Computed values

Calculations on monoclinic TiPN₃ (C2/c, monoclinic) with r2SCAN yield a C44 of 172 GPa, a C55 of 151 GPa, a C66 of 137 GPa, a C15 of 39.1 GPa, a C25 of 3.6 GPa and a C35 of -1.7 GPa.